r2SCAN meta-GGA run on monoclinic Ra₂FeGeO₆ in P2₁ finished: maximum atomic magnetic moment μ_max = 2.81 Bohr magnetons, μ_0M_s = 0.00 T, energy gain of the FM state over the most stable alternative spin configuration = -1 meV per magnetic atom
r2SCAN+rVV10 run on tetragonal AgCu₂VTe₄ in P4̄2m finished: static dielectric constant = 10.8
a learned potential, harmonic, on a structure that the potential relaxed and DFT didn't run on trigonal KNa₃Be₂F₈ in P3̄ finished: lowest Γ-point optical phonon frequency from a machine-learned potential (negative if imaginary) = 53 cm-1, ML-potential frequency of the top Gamma-point phonon excluding the LO shift = 953 cm-1, MLIP-predicted frequency of the softest cell-doubling mode (negative for an unstable mode) = -20 cm-1, wavenumber of the largest imaginary mode from a machine-learned force field (written as negative, 0 if absent) = -20 cm-1, MLIP maximum phonon frequency = 1000 cm-1
G₀W₀@r2SCAN run on rhombohedral LaNb₃O₆ in R32 finished: calculated difference between the direct and fundamental G0W0 band gaps without excitonic effects = 0.61 eV